{"compound": "Ca2MnIr3", "space_group": "R-3m", "method": "r2SCAN meta-GGA", "formation energy [eV/atom]": -0.50}
{"compound": "YNi9Cu2", "space_group": "P4/mbm", "method": "r2SCAN meta-GGA", "formation energy [eV/atom]": -0.12}
{"compound": "IrPd12Pt3", "space_group": "P4/mmm", "method": "r2SCAN meta-GGA", "formation energy [eV/atom]": 0.02}
{"compound": "FeRuP3", "space_group": "Cmc2_1", "method": "r²SCAN+rVV10", "formation energy [eV/atom]": -0.45}
{"compound": "V2CS2", "space_group": "P-3m1", "method": "r²SCAN+rVV10", "formation energy [eV/atom]": -0.89}
{"compound": "TiBe12", "space_group": "I4/mmm", "method": "PBE+D3", "formation energy [eV/atom]": -0.15}
{"compound": "Ca2Cu2Ga", "space_group": "C2/c", "method": "r2SCAN meta-GGA", "formation energy [eV/atom]": -0.28}
{"compound": "FrNaHgF6", "space_group": "P312", "method": "r2SCAN meta-GGA", "formation energy [eV/atom]": -1.94}
{"compound": "Zn5Ga", "space_group": "P-62m", "method": "r2SCAN meta-GGA", "formation energy [eV/atom]": 0.05}
{"compound": "YTi2Al20", "space_group": "Fd-3m", "method": "r2SCAN meta-GGA", "formation energy [eV/atom]": -0.23}
{"compound": "Y3CoSn", "space_group": "P2_1/m", "method": "r2SCAN meta-GGA", "formation energy [eV/atom]": -0.47}
{"compound": "vacancy-ordered double perovskite Cs2PbCl6", "space_group": "Fm-3m", "method": "DFT (PBEsol)", "formation energy [eV/atom]": -1.43}
{"compound": "TaNbMn", "space_group": "Ima2", "method": "DFT (PBEsol)", "formation energy [eV/atom]": 0.00}
{"compound": "CdAu2Sn", "space_group": "Fm-3m", "method": "DFT (PBEsol)", "formation energy [eV/atom]": -0.08}
{"compound": "AgGa4Al4", "space_group": "I4/mmm", "method": "revTPSS", "formation energy [eV/atom]": -0.01}
{"compound": "C24H32N4O6", "space_group": "P-1", "method": "r²SCAN+rVV10", "formation energy [eV/atom]": -0.29}